orthorhombic Ca2LaRh in Cmcm, No. 63 was studied in r²SCAN, where its phonon cutoff energy equals 24 meV. HfTi7N8 in Fm-3m was studied in r²SCAN, where its phonon cutoff energy equals 82 meV. Within r²SCAN, tetragonal Fe3AlSi2 in P4/mmm, No. 123 is found to have a phonon cutoff energy of 55 meV. Within PBEsol+SOC, hexagonal Mg4Ir2GeSi in P-6m2, No. 187 is found to have a phonon cutoff energy of 49 meV.